DFT results

Compound & Symmetry & Case & Method & Result & experimental value \\
\hline
TlNaO2 & No. 166 & temperature: 300 & Boltzmann equation in PET-MAD (on a structure that the potential relaxed and DFT didn't) & mean lattice thermal conductivity at 300 K by the Boltzmann equation in a learned potential 5.60 W/(m K); lattice thermal conductivity in its best direction at 300 K by the Boltzmann equation in a learned potential 6.50 W/(m K); lattice thermal conductivity in its worst direction at 300 K by the Boltzmann equation in a learned potential 3.80 W/(m K); ratio of the best direction's lattice thermal conductivity to the worst's at 300 K by the Boltzmann equation in a learned potential 1.72; mean lattice thermal conductivity with one isotope of each element at 300 K by the Boltzmann equation in a learned potential 5.60 W/(m K); mean width of the phonons, as a share of their frequency, at 300 K by the Boltzmann equation in a learned potential 4.6 % & - \\
Au2Mg & No. 139 & - & DFT-r2SCAN & formation energy -0.47 eV/atom & - \\
Ca2PCl & No. 166 & - & r2SCAN+rVV10 & formation energy -1.96 eV/atom & - \\
RuSe2 & No. 205 & - & DFT-PBEsol & bulk modulus 161 GPa & - \\
Ag2LiSbS3 & No. 9 & gap: HSE06, wavelength: 589, thickness: 500 & r2SCAN+rVV10 & computed Kane energy of the transition across the least direct gap 0.49 eV & - \\
Mn2SiO4 & Fddd & transition: Néel & r2SCAN+U fit to orders & mean-field Néel temperature by the fit to orders 152 K; Curie-Weiss temperature by the fit to orders -144 K; magnon bandwidth by the fit to orders 18 meV; magnon speed by the fit to orders 5.3 km/s & Mn2SiO4 (orthorhombic, Pnma): Curie-Weiss temperature -163 K \\
GaInCl4 & No. 52 & - & DFT-HSE06 & computed band gap 4.09 eV & - \\
Tb5Al4C6H2 & No. 160 & - & DFT-r2SCAN & density 6.98 g/cm³; energy above competing phases 10 meV/atom; states at Fermi level 0.19 per eV per atom & - \\